DFT results

According to DFT-r2SCAN, LaAg₂ (Imma) has a S_vib at 50 K of 29.4 J/(mol K), a S_vib at 100 K of 68.1 J/(mol K), a S_vib at 200 K of 116.1 J/(mol K), a S_vib at 298 K of 145.2 J/(mol K), a S_vib at 600 K of 196.8 J/(mol K) and a S_vib at 1000 K of 234.9 J/(mol K).
According to r2SCAN+U, BaFe4O7 (P63/m) has a S_vib at 50 K of 17 J/(mol K), a S_vib at 100 K of 62 J/(mol K), a S_vib at 200 K of 162 J/(mol K), a S_vib at 298 K of 246 J/(mol K), a S_vib at 600 K of 428 J/(mol K) and a S_vib at 1000 K of 575 J/(mol K).
At the r2SCAN+U level, MnSiO₃ (Pbcn) shows a S_vib at 50 K of 5.5 J/(mol K), a S_vib at 100 K of 21.0 J/(mol K), a S_vib at 200 K of 56.0 J/(mol K), a S_vib at 298 K of 86.5 J/(mol K), a S_vib at 600 K of 155.5 J/(mol K) and a S_vib at 1000 K of 214.5 J/(mol K). In the lab, MnSiO3 (P-1) shows a standard entropy of 102.5 J/(mol K) (298 K).
According to DFT-r2SCAN, MoO3 (R3c) has a S_vib at 50 K of 4.8 J/(mol K), a S_vib at 100 K of 18.0 J/(mol K), a S_vib at 200 K of 48.4 J/(mol K), a S_vib at 298 K of 74.4 J/(mol K), a S_vib at 600 K of 131.6 J/(mol K) and a S_vib at 1000 K of 179.2 J/(mol K). When MoO3 (Pnma) is measured, the standard entropy is 77.74 J/(mol K) (298.15 K).
According to r2SCAN+U, Sr₂YFe₃O₈ (P4/mmm) has a S_vib at 50 K of 18 J/(mol K), a S_vib at 100 K of 76 J/(mol K), a S_vib at 200 K of 202 J/(mol K), a S_vib at 298 K of 305 J/(mol K), a S_vib at 600 K of 522 J/(mol K) and a S_vib at 1000 K of 694 J/(mol K).
According to r2SCAN+rVV10, Rb₆IBr₅ (C2/m) has a S_vib at 50 K of 157 J/(mol K), a S_vib at 100 K of 329 J/(mol K), a S_vib at 200 K of 526 J/(mol K), a S_vib at 298 K of 643 J/(mol K), a S_vib at 600 K of 851 J/(mol K) and a S_vib at 1000 K of 1003 J/(mol K).
At the DFT-r2SCAN level, Sr₃Al₃NbSi₂O₁₄ (P321) shows a S_vib at 50 K of 25 J/(mol K), a S_vib at 100 K of 101 J/(mol K), a S_vib at 200 K of 262 J/(mol K), a S_vib at 298 K of 405 J/(mol K), a S_vib at 600 K of 727 J/(mol K) and a S_vib at 1000 K of 998 J/(mol K).
At the r2SCAN+rVV10 level, KNH2 (P21/m) shows a S_vib at 50 K of 8.0 J/(mol K), a S_vib at 100 K of 26.0 J/(mol K), a S_vib at 200 K of 58.4 J/(mol K), a S_vib at 298 K of 82.4 J/(mol K), a S_vib at 600 K of 131.6 J/(mol K) and a S_vib at 1000 K of 171.6 J/(mol K).